Computed values

Pd4Pt4Al (space group I4/mmm) / DFT-r2SCAN / average volume per atom: 14.9 Å3/atom
TiBi (space group P4/nmm), sheet, 2 layers / r²SCAN+D3(BJ) / cleavage energy E<sub>cl</sub>: 0.57 J/m^2
MgLaRbSe<sub>3</sub> (space group Cmcm) / r²SCAN+rVV10 / m<sub>e</sub>* (DOS): 0.82 m₀ / conduction band effective density of states N<sub>c</sub> at 300 K: 1.9e+19 cm^-3 / energy difference between the first and second conduction bands: 0.21 eV / effective hole mass: 2.4 m₀ / m*<sub>DOS</sub>,h: 6.5 m₀ / effective density of states at the valence band edge at 300 K: 4.1e+20 cm^-3
MnPS<sub>3</sub>(001) with a Ti<sub>2</sub>O<sub>3</sub>(0001) overlayer / r²SCAN+rVV10 with HSE06 band edges (remark: this method failed a lab check: a barrier's change between two metals on one substrate) / n-SBH: 0.90 eV / p-SBH: 2.09 eV
PaH<sub>3</sub>F<sub>9</sub> (space group Cc) / r²SCAN+rVV10 / average net Bader charge per Pa atom: 3.32 e / average net Bader charge per H atom: 0.76 e / average net Bader charge per F atom: -0.62 e
Ga<sub>4</sub>Sm<sub>9</sub> (space group I4/m) / DFT-r2SCAN / CIELAB lightness: 79 / a* value: 1 / CIELAB b*: 2 / C*: 2
Pt<sub>6</sub>Ni<sub>5</sub>Zr (space group Cmmm) / DFT-r2SCAN / calculated fundamental gap including spin–orbit effects: 0.00 eV
V3Mo(PO4)6 (space group P1) / r²SCAN+U / m<sub>e</sub>* (DOS): 6.1 m₀ / conduction band effective density of states N<sub>c</sub> at 300 K: 3.8e+20 cm^-3 / energy offset of the next same-spin conduction band: 0.01 eV / absolute energy difference between the majority- and minority-spin conduction band edges: 0.19 eV / effective hole mass: 11 m₀ / m*<sub>DOS</sub>,h: 5.7 m₀
Al<sub>2</sub>CrTi<sub>3</sub> (space group Cmmm) / DFT-r2SCAN / ΔH<sub>f</sub>: -0.29 eV atom⁻¹
Sc<sub>2</sub>FeBiO<sub>6</sub> (space group R3) / r²SCAN+U / conduction-band effective mass: 29.00 m₀
SrPb2SnTe4 (space group P4/mmm), +2.25% shear strain between [110] and [001] / PET-OMat-S (machine-learned potential) / total energy per atom referenced to zero strain: 0.562 meV per atom / stress in shear: 0.227 GPa
ReB2-type RuB<sub>2</sub> (space group P6<sub>3</sub>/mmc) / DFT-r2SCAN / nearest-neighbour spacing d(B–B): 1.85 angstrom / closest Ru–B contact distance: 2.19 angstrom
glassy Al<sub>29.7</sub>Si<sub>6.1</sub>Na<sub>4.9</sub>O<sub>59.3</sub> / r²SCAN with HSE06's shift (remark: a learned potential made the glass) / calculated Tauc gap: 5.555 eV / index of refraction (n) for 633 nm light: 1.621
HgCu<sub>2</sub>SiTe<sub>2</sub>S<sub>2</sub> (space group C2) / r²SCAN + spin-orbit coupling (remark: The undoped crystal's own electrons and holes change the coefficient by 10 μV/K or more up to 10¹⁸ per cm³ at 600 K and up to 10¹⁹ at 900 K, and the second set's often at heavier doping and lower temperature too. Those values, of which some even have their sign reversed, hang on the gap, and on giving electrons and holes the same relaxation time. r2SCAN usually makes a gap too narrow. HSE06 gives these bands a gap of 0.96 eV) / Seebeck coefficient α (undoped, direction of maximum σ, T = 600 K): -80 μV/K / Seebeck coefficient α (undoped, direction of maximum σ, T = 900 K): -181 μV/K / thermopower S at 300 K (undoped, direction of second-highest electrical conductivity): -396 μV/K / thermopower S at 600 K (undoped, direction of second-highest electrical conductivity): -228 μV/K / thermopower S at 900 K (undoped, direction of second-highest electrical conductivity): -139 μV/K
C15 Co<sub>2</sub>Nb (space group Fd-3m) / DFT-r2SCAN / net magnetic moment μ: 1.11 μB/atom
ordered Cd<sub>0.5</sub>Zn<sub>0.5</sub>Te<sub>0.5</sub>Se<sub>0.5</sub> (space group R3m) / r²SCAN+rVV10 / average net Bader charge per Cd atom: 0.76 e / average net Bader charge per Zn atom: 0.66 e / average net Bader charge per Te atom: -0.60 e / average net Bader charge per Se atom: -0.81 e
V4Ru4Pt5 (space group I4/m) / DFT-r2SCAN / absolute local spin moment on V including SOC: 0.99 Bohr magnetons / absolute local spin moment on Ru including SOC: 0.38 Bohr magnetons / net spin magnetisation including spin-orbit coupling: 2.76 μB per formula unit
beta-Si3N4 (space group P63/m), Ge on Si's site next to Mg on Si's site / DFT-HSE06 (remark: Ge_Si–Mg_Si(-4) has rearranged away from the named sites; some electrons of Ge_Si–Mg_Si(-4) may be the host's own; Ge_Si–Mg_Si(-4) may not be converged; shallow levels aren't counted) / most negative stable charge state: -4 e
La<sub>6</sub>CaTe<sub>8</sub> (space group Fm-3m) / r²SCAN+rVV10 / average QTAIM atomic volume of Ca: 14.9 Å3 / average QTAIM atomic volume of La: 24.4 Å3 / average QTAIM atomic volume of Te: 46.3 Å3
ZnTiZr<sub>2</sub> (space group P4/mmm) / DFT-r2SCAN / bulk modulus B: 96 GPa
InCaNaBr<sub>4</sub> (space group Imma) / r²SCAN+rVV10 / closest Ca–Br contact distance: 2.86 angstrom / closest Na–Br contact distance: 2.91 angstrom / closest In–Br contact distance: 3.08 angstrom
Cu<sub>3</sub>YS<sub>3</sub> (space group P-31m) / r²SCAN + spin-orbit coupling / undoped electrical conductivity over relaxation time at 900 K: 0.0010 ×10¹⁸ per Ω m s
HfTi4Rh (space group C2/m) / DFT-r2SCAN / C<sub>11</sub>: 234 GPa / C<sub>12</sub>: 87.8 GPa / C<sub>13</sub>: 84.2 GPa / C<sub>22</sub>: 207 GPa / C<sub>23</sub>: 104 GPa / C<sub>33</sub>: 206 GPa
Pd<sub>3</sub>RhHf<sub>8</sub> (space group P4/mmm) / DFT-r2SCAN / calculated band gap E<sub>g</sub>: 0.00 eV